Compound  Symmetry  Theory  Result
ZrICl  Pnma  HSEsol  cell volume V 666.5 Å³; number of atoms in the cell 24
CrNbWO6  P42nm  r2SCAN+U  cell volume 196.9 Å³; number of atoms in the cell 18
tetragonal Ni2NdP2  I4/mmm, #139  PBEsol  unit-cell volume (10 atoms) 141.4 Å³
rhombohedral InNaS2  R-3m, #166  vdW-DF2  unit cell volume (hexagonal axes, Z = 3) 280.5 Å³
tetragonal WSi  P4/nmm, #129  PBEsol  cell volume V 55.77 Å³; number of formula units Z 2
cubic Si4GeC3  P-43m, #215  PBEsol  unit cell volume (Z = 1) 101.5 Å³
tetragonal BePt4KAs2  P4/mmm, #123  r2SCAN  conventional cell volume (Z = 1) 150.3 Å³; volume per atom 18.79 Å³
Ni2B  I4/mcm  PET-OMAD-S (machine-learned potential)  unit cell volume 101.9 Å³; number of atoms in the cell 12; volume per atom 8.490 Å³
tetragonal SrCs2I2Cl2  I4/mmm, #139  r2SCAN+rVV10  cell volume 604.1 Å³; number of atoms in the cell 14; volume per atom 43.15 Å³
orthorhombic Ni2GeSi  Pmn2_1, #31  RPBE  conventional cell volume 106.2 Å³; number of atoms in the cell 8
tetragonal PtTa2  I4/mmm, #139  PBEsol  unit-cell volume 99.54 Å³; number of atoms in the cell 6
rock-salt SrO  -  PET-OMat (a learned potential that was trained on PBE), at its own relaxed structure and not DFT's  cell volume V (8 atoms) 140.8 Å³; volume per atom 17.60 Å³
tetragonal Pt3Li5Sb3  I-4m2, #119  PBEsol  unit cell volume 361.7 Å³; number of atoms in the cell 22
In4GaP4As  Imm2  HSE06  unit cell volume 501.9 Å³; number of atoms in the cell 20
monoclinic Pt2PdTeS5  Cm, #8  LDA  conventional cell volume (Z = 2) 327.8 Å³; volume per atom 18.21 Å³
monoclinic PbSn2SiO8  P2, #3  r2SCAN+rVV10  unit cell volume 132.7 Å³; number of formula units Z 1; volume per atom 11.06 Å³